GGA-PBEsol run on L12 NiPt3 in Pm-3m finished: unit cell volume (Z = 1) = 55.98 Å³
r²SCAN run on Gd4Zr3O12 in P-1 finished: volume of the unit cell (19 atoms) = 259.9 Å³
r²SCAN run on LaAu4Al8Si in I4/mmm finished: volume of the conventional unit cell = 1048 Å³, number of formula units Z = 4
r²SCAN run on Heusler Co2FeGa finished: volume of the unit cell = 182.1 Å³, number of formula units Z = 4